Ti3PdAl2, (100) film, about 10 Å thick ({110} on the underlying tetragonal axes), with In for the outermost Al by r²SCAN (remark: doubtful) → vacuum work function 4.18 eV
TaGeH (11-22) surface (P-6m2, no. 187) by r²SCAN → vacuum work function 4.47 eV
La5Sb4S (I4/m), (001) surface by r2SCAN+rVV10 → vacuum work function 3.40 eV
BaCa14Mg (100) surface (Amm2, no. 38), terminated by 4 Ca, with Ca beneath by r²SCAN → vacuum work function 3.03 eV
ScHfAu4 (110) surface (P4/mmm, no. 123), film 5.0 angstroms in thickness by HSE06 (remark: doubtful) → vacuum work function 4.35 eV
L12 vanadium trialuminide (111) surface by r²SCAN → vacuum work function 4.45 eV
B20 PtAl (100) surface, PtAl-terminated, with PtAl beneath by r²SCAN → vacuum work function 4.48 eV
Ti2MoFe4Sn (113) surface (P4/mmm, no. 123) by r²SCAN → vacuum work function 4.18 eV